Within PET-OMAD-S (machine-learned potential), AgAu2 (P63/mmc, hexagonal) is found to have a cell volume (6 atoms) of 102.6 Å³.

Mg2TiO4 (P4122) was studied in HSE06, where its cell volume (Z = 4) equals 299.0 Å³.

Pd3Zn8 (C2/m) was studied in PET-OMat-S (machine-learned potential), where its cell volume (Z = 2) equals 319.2 Å³.

Pt2AuPb4 (R-3m) was studied in r2SCAN, where its cell volume (hexagonal axes, Z = 3) equals 517.6 Å³.

Within r2SCAN, O6SbSr2Zn (P21/c, monoclinic) is found to have a cell volume (20 atoms) of 254.0 Å³.

Within r2SCAN+D3(BJ), BiSeCl (P21/m) is found to have a cell volume (Z = 2) of 179.8 Å³ and a volume per atom of 29.97 Å³.

ordered In0.25Ga0.75Se (Cm, monoclinic) was studied in PET-OMat-S+D3(BJ) (machine-learned potential), where its cell volume (16 atoms) equals 411.1 Å³.

MoS4Zr (Pm, monoclinic) was studied in optB88-vdW, where its cell volume (Z = 1) equals 121.0 Å³.